We ran PBEsol on CrTiCN in R3m (remark: another spin order may be lower) and found that its magnetic moment per formula unit is 1.86 μB. We ran r2SCAN on stannite Cu2ZnGeS4 in I-42m and found that its magnetic moment is 0.00 μB per formula unit. We ran r2SCAN on the Ni-Rh-Zn compound Ni3RhZn4 in Pmmm and found that its net moment per formula unit is 0.00 μB. When Ir3WO8 (iridium tungsten oxide) in Immm is calculated with HSE06, the magnetic moment is 1.01 μB per formula unit. When NaFeF4 (sodium iron fluoride) in R-3 is calculated with r2SCAN, the net magnetic moment is 0.00 μB/formula unit. We ran DD-RSH-CAM on perovskite RbMnF3 (remark: not the ground state) and found that its magnetic moment is 5.0 μB per formula unit. When Tl2Cu(CO3)2 in P21/c is calculated with r2SCAN+U, the magnetic moment per formula unit is 0.00 μB. When LaZn8Ti7F48 (lanthanum zinc titanium fluoride) in R-3 is calculated with r2SCAN0 (remark: the magnetic order is undecided), the net moment per formula unit is 1.00 μB. We ran PBEsol on L12 FeNi3 in Pm-3m and found that its net magnetic moment is 4.71 μB/formula unit. When the Pd-Pt-Au-Bi compound Pd4Pt2Au3Bi in Imm2 is calculated with r2SCAN+rVV10, the magnetic moment is 0.00 μB/formula unit. We ran r2SCAN+rVV10 on BaAu2SiSe4 in I222 and found that its total magnetic moment is 0.00 μB/formula unit. We ran r2SCAN on Co5Sb4 (cobalt antimonide) in I4/m (remark: another spin order may be lower) and found that its net magnetic moment is 5.53 μB per formula unit. We ran PBEsol on the Hf-Fe-Pd compound Hf2FePd9 in P-3m1 (remark: not the ground state) and found that its net magnetic moment is 4.41 μB per formula unit. We ran PBE+U on VAlO3 (vanadium aluminum oxide) in Pnma and found that its magnetic moment is 2.0 μB/formula unit. We ran r2SCAN on LiNpO4 (lithium neptunium oxide) in Cmmm and found that its total magnetic moment is 0.00 μB/formula unit. When GaN (gallium nitride) is calculated with r2SCAN+D4, the total magnetic moment is 0.00 μB per formula unit.